Simulation summary

With DFT (LDA), we obtain for Ni<sub>3</sub>Pt (R-3m, No. 166) a net moment of 2.18 μB per formula unit. Calculations on antifluorite Rb<sub>2</sub>O with r2SCAN+rVV10 yield a net moment of 0.00 μB/formula unit. With optB86b-vdW, we obtain for Li4FeN2 (Immm) a total magnetic moment of 2.21 μB per formula unit. Calculations on SnCd<sub>3</sub>P<sub>2</sub>S<sub>2</sub> (P3m1, No. 156) with r2SCAN+rVV10 yield a magnetic moment per formula unit of 0.00 μB. Calculations on LuRbO<sub>2</sub> (P6<sub>3</sub>/mmc, No. 194) with r2SCAN+rVV10 yield a net magnetic moment per formula unit of 0.00 μB. Calculations on Al<sub>2</sub>Ca<sub>3</sub>As<sub>4</sub> (C2/c, No. 15) with r2SCAN+rVV10 yield a total spin moment of 0.00 μB/formula unit. Calculations on Na3TlFe2O6 (C2/m) with r2SCAN+U yield a total spin moment of 0.00 μB/formula unit. With DFT (r2SCAN), we obtain for Rh<sub>2</sub>Ru<sub>3</sub>FeTi<sub>2</sub>B<sub>2</sub> (P2/m, No. 10) a magnetic moment of 0.33 μB per formula unit. With r2SCAN+rVV10, we obtain for GdFrPo<sub>2</sub> (R-3m, No. 166) a net magnetic moment of 0.00 μB per formula unit. With r2SCAN+rVV10, we obtain for Na2Be2GeSe (Pmma) a magnetic moment of 0.00 μB per formula unit. With AM05+SOC, we obtain for AlPtV (P6<sub>3</sub>/mmc, No. 194) a total magnetic moment per formula unit of 0.35 μB. With DFT (r2SCAN), we obtain for LaCF (C2/m, No. 12) a total magnetic moment of 0.00 μB/formula unit. With revPBE, we obtain for PdMn (P4/mmm) (remark: not the ground state) a net moment of 4.40 μB per formula unit. Calculations on BiNa<sub>2</sub>SbO<sub>6</sub> (Pnn2, No. 34) with DFT (r2SCAN) yield a net moment of 0.00 μB per formula unit. With DFT (r2SCAN), we obtain for ReGd<sub>2</sub>O<sub>5</sub> (P4/n, No. 85) a net magnetic moment of 0.00 μB per formula unit. With hybrid DFT (HSE06), we obtain for BiAs<sub>3</sub>O<sub>6</sub> (P-1, No. 2) a net magnetic moment of 0.00 μB/formula unit.